First-principles data

Within r2SCAN, gamma′-Fe3PdN is found to have a unit-cell volume of 57.20 Å³ and a number of atoms in the cell of 5.
PtCu6 [R-3] was studied in PET-OMat-S (machine-learned potential), where its unit-cell volume (hexagonal axes, 21 atoms) equals 261.5 Å³.